Calculated properties

We ran PET-OMat-S (machine-learned potential) on SnCaN2 in R-3m and found that its minimum optical phonon frequency ω_min at the Γ point (imaginary modes negative) is 53.68 cm⁻¹.
When ordered AlAs0.5Sb0.5 in P-4m2 (+2.4% uniaxial strain along [001]) is calculated with DFT-PBEsol, the minimum optical phonon frequency ω_min at the Γ point (imaginary modes negative) is 74.98 cm⁻¹, the directionally averaged lattice thermal conductivity κ_L at 300 K is 35.55 W/m-K, the lattice contribution to the thermal conductivity normal to the c axis at 300 K is 37.15 W/m-K, the lattice contribution to the c-axis thermal conductivity at 300 K is 32.35 W/m-K and the isotopically pure lattice thermal conductivity κ_pure at 300 K, averaged over x, y and z is 36.16 W/m-K.
When cubic ceria (+2% uniaxial strain along [111]) is calculated with DFT-PBEsol, the minimum optical phonon frequency ω_min at the Γ point (imaginary modes negative) is 266.4 cm⁻¹.
When sodium hexafluoroantimonate (NaSbF6) in Fm-3m (at 5 GPa) is calculated with DFT-PBEsol, the minimum optical phonon frequency ω_min at the Γ point (imaginary modes negative) is -88.13 cm⁻¹.
When GaB2N2P in P3m1 is calculated with MACE-MPA-0 (machine-learned potential), the minimum optical phonon frequency ω_min at the Γ point (imaginary modes negative) is 139.4 cm⁻¹.
We ran PET-OMAD-S (machine-learned potential) on AlAg2Ti in P4mm and found that its minimum optical phonon frequency ω_min at the Γ point (imaginary modes negative) is 93.33 cm⁻¹.
We ran DFT-PBEsol on BAl2As2Sb in I-4m2 and found that its minimum optical phonon frequency ω_min at the Γ point (imaginary modes negative) is 56.24 cm⁻¹.
When TaTiN2 in P-6m2 is calculated with DFT-PBEsol, the minimum optical phonon frequency ω_min at the Γ point (imaginary modes negative) is 182.3 cm⁻¹, the 300 K lattice-scattering resistivity in the basal plane is 31.00 μΩ-cm, the ρ_ph(300 K) along c is 13.02 μΩ-cm, the electron-phonon interaction constant lambda is 0.411 and the electron MFP at 300 K is 5.889 nm.
We ran DFT-PBE on hafnium silicate (HfSiO4) in F-43m (on the lattice of TiSiO4) and found that its minimum optical phonon frequency ω_min at the Γ point (imaginary modes negative) is -206.9 cm⁻¹, its average high-frequency dielectric constant is 2.222, its static refractive index n(0) averaged over directions is 1.490 and its optical birefringence (extraordinary minus ordinary) is 0.000. Experimentally, unstrained HfSiO4 (phase not stated) has an electronic permittivity of 3.8.
We ran DFT-PBEsol on Al2GaScN4 in R3m and found that its minimum optical phonon frequency ω_min at the Γ point (imaginary modes negative) is 130.9 cm⁻¹, its average high-frequency dielectric constant is 7.285, its directionally averaged lattice thermal conductivity κ_L at 300 K is 10.87 W/m-K, its lattice contribution to the thermal conductivity normal to the c axis at 300 K is 13.00 W/m-K, its isotopically pure lattice thermal conductivity κ_pure at 300 K, averaged over x, y and z is 10.92 W/m-K and its static refractive index n(0) averaged over directions is 2.699.
When cubic strontium fluoride in Fm-3m (at 10 GPa) is calculated with DFT-PBEsol, the minimum optical phonon frequency ω_min at the Γ point (imaginary modes negative) is 275.9 cm⁻¹, the directionally averaged lattice thermal conductivity κ_L at 300 K is 23.01 W/m-K and the isotopically pure lattice thermal conductivity κ_pure at 300 K, averaged over x, y and z is 23.10 W/m-K. In the lab, SrF2 (Fm-3m) at ambient pressure shows a thermal conductivity of 0.1 W/(cm K).
When YCsTe2 in R-3m is calculated with DFT (LDA), the minimum optical phonon frequency ω_min at the Γ point (imaginary modes negative) is 57.84 cm⁻¹, the average high-frequency dielectric constant is 7.234 and the static refractive index n(0) averaged over directions is 2.690.